Computed values

| Compound | Space group | Functional | Result |
|---|---|---|---|
| orthorhombic SrPtO₃ | Pnma, no. 62 | r²SCAN | volume of the conventional unit cell 250.2 Å³; number of formula units Z 4 |
| orthorhombic CsKCrF₅ | Cmcm, no. 63 | PBE+U | volume of the conventional unit cell 607.7 Å³; number of formula units Z 4; volume per atom 18.99 Å³ |
| PbSnSTe | Cm | r2SCAN+rVV10 | volume of the conventional unit cell 233.2 Å³; number of atoms in the cell 8 |
| CdZnSn2As4 | I-4 | r²SCAN | volume of the conventional unit cell 428.7 Å³; number of formula units Z 2 |